Q: What does GGA-PBE give for ScMgPt (Fddd)?
A: The density is 7.30 g/cm³, the energy above competing phases is 111 meV/atom, the cohesive energy is 4.49 eV/atom and the states at Fermi level is 0.84 per eV per atom.